First-principles data

r2SCAN predicts that a Ho/CdTe(110) Schottky contact has an interfacial energy per unit area (γ_int) of -2.01 J/m2. r2SCAN with HSE06 band edges gives N vacancy in Ca3AsN in Pnma (in the growth that favours it most) (remark: further charges may be stable) a defect formation energy at mid-gap of 0.09 eV.